{"compound": "cubic Tc2 W1 Zr1", "space_group": "Fm-3m", "method": "G₀W₀@r2SCAN", "lifetime of electrons at 2 eV by G0W0 [fs]": 11.02, "inelastic mean free path of electrons at 2 eV by G0W0 [nm]": 4.2, "inelastic mean free path of electrons at 5 eV by G0W0 [nm]": 1.0, "lifetime of holes at 2 eV by G0W0 [fs]": 17.5, "inelastic mean free path of holes at 2 eV by G0W0 [nm]": 7.5}
{"compound": "monoclinic Ge2 Re1", "space_group": "C2/m", "method": "G₀W₀@r2SCAN", "lifetime of electrons at 2 eV by G0W0 [fs]": 9.4, "inelastic mean free path of electrons at 2 eV by G0W0 [nm]": 3.7, "inelastic mean free path of electrons at 5 eV by G0W0 [nm]": 1.8, "lifetime of holes at 2 eV by G0W0 [fs]": 5.4, "inelastic mean free path of holes at 2 eV by G0W0 [nm]": 1.7}